neodymium molybdenum carbide (Nd2MoC2) (No. 136) / r2SCAN / volume of the unit cell (20 atoms): 352.6 Å³
SrPt2SiAl (No. 119) / r2SCAN / volume of the unit cell (10 atoms): 193.3 Å³
titanium niobium oxide (TiNb3O6) (No. 148) / r²SCAN+U / volume of the unit cell (hexagonal axes): 786.0 Å³ / number of atoms in the cell: 60 / volume per atom: 13.10 Å³
SrMgO2 (P3121) / AM05 / volume of the unit cell: 186.5 Å³ / number of formula units Z: 3
Ti2PN (Pbam) / r²SCAN+rVV10 / volume of the unit cell: 302.6 Å³ / number of atoms in the cell: 24
intermetallic TmPt2Sn (No. 225) / PBE / volume of the unit cell: 310.6 Å³ / number of formula units Z: 4
Cu2SnAg (P-6m2) / PET-OMat-S (machine-learned potential) / volume of the unit cell: 73.13 Å³ / number of atoms in the cell: 4 / volume per atom: 18.28 Å³
Sc3Li3GeSe8 (No. 166) / r2SCAN / volume of the unit cell (hexagonal axes): 976.5 Å³ / number of atoms in the cell: 45
intermetallic Ba8Sr2In (No. 2) / r2SCAN / volume of the unit cell: 641.6 Å³ / number of formula units Z: 1 / volume per atom: 58.33 Å³
intermetallic Os2FeSn (No. 225) / PBEsol / volume of the unit cell: 236.8 Å³ / number of atoms in the cell: 16
magnesium gallium aluminum oxide (MgGaAlO4) (No. 74) / r2SCAN / volume of the unit cell: 277.2 Å³ / number of formula units Z: 4 / volume per atom: 9.900 Å³
intermetallic LaYPdCu (No. 38) / r2SCAN / volume of the unit cell (Z = 2): 189.8 Å³
intermetallic CaPt2Al2 (No. 129) / r2SCAN / volume of the unit cell: 184.7 Å³ / number of formula units Z: 2
cesium scandium bromide (Cs2ScBr5) (No. 107) / r²SCAN+rVV10 / volume of the unit cell (Z = 2): 633.3 Å³
c-HfO2 / MACE-MPA-0 (machine-learned potential) / volume of the unit cell (12 atoms): 130.5 Å³
zirconium vanadium molybdenum nitride (ZrVMoN3) (No. 107) / PBEsol / volume of the unit cell (Z = 2): 125.0 Å³